At the PET-MAD-S 1.6 (machine-learned potential) level, Ba$_{3}$In$_{2}$As$_{4}$ (C2/m) shows a volume of the unit cell of 573.3 Å³, a number of atoms in the cell of 18 and a volume per atom of 31.85 Å³. According to r²SCAN+rVV10, NiV$_{6}$Te$_{6}$ (P$\bar{6}$2m) has a unit cell volume of 270.7 Å³ and a number of formula units Z of 1. At the PET-OMat-S+D3(BJ) (machine-learned potential) level, Sc$_{2}$InGaN$_{4}$ (Pmm2) shows a cell volume of 89.85 Å³ and a number of atoms in the cell of 8. According to DFT-PBE, CuAu-ordered InGaSb$_{2}$ has a cell volume V (4 atoms) of 134.6 Å³. At the DFT (r2SCAN) level, NaBiCu$_{2}$O$_{4}$ (Fmm2) shows a unit cell volume (Z = 4) of 409.6 Å³. According to PET-OMat-S (machine-learned potential), Ca$_{2}$NH (R$\bar{3}$m) has a cell volume V (hexagonal axes, Z = 3) of 194.4 Å³ and a volume per atom of 16.20 Å³. At the DFT (r2SCAN) level, TiRu$_{3}$C (Pm$\bar{3}$m) shows a volume of the conventional unit cell (5 atoms) of 64.20 Å³. According to DFT (r2SCAN), KPd$_{2}$H$_{2}$ (C2/m) has a unit cell volume of 161.2 Å³, a number of atoms in the cell of 10 and a volume per atom of 16.12 Å³. At the DFT (r2SCAN) level, La3YGePTe2 (Pm) shows a unit cell volume of 245.1 Å³ and a number of formula units Z of 1. According to MACE-MPA-0 (machine-learned potential), Y$_{3}$Pd$_{2}$Ga$_{7}$ (R$\bar{3}$m) has a cell volume V (hexagonal axes) of 671.5 Å³ and a number of formula units Z of 3. At the DFT-PBEsol level, HfZrO$_{4}$ (P2$_{1}$/m) shows a volume of the unit cell of 131.9 Å³ and a number of atoms in the cell of 12. At the HSE06+D3 level, Bi$_{4}$Sb$_{2}$Se$_{9}$ (P$\bar{1}$) shows a unit-cell volume (Z = 1) of 429.0 Å³. According to DFT (r2SCAN), CaLaCuGa (F$\bar{4}$3m) has a unit cell volume (16 atoms) of 392.6 Å³ and a volume per atom of 24.54 Å³. At the DFT-PBEsol level, HfZrGeSi$_{3}$ (C2) shows a unit cell volume of 196.4 Å³, a number of formula units Z of 2 and a volume per atom of 16.36 Å³. According to DFT (LDA), Sr3ZnO4 (Pm-3m) has a unit cell volume of 118.2 Å³, a number of formula units Z of 1 and a volume per atom of 14.78 Å³. According to DFT (r2SCAN), ScFe$_{6}$Co$_{6}$ (C2/m) has a conventional cell volume (Z = 2) of 312.3 Å³.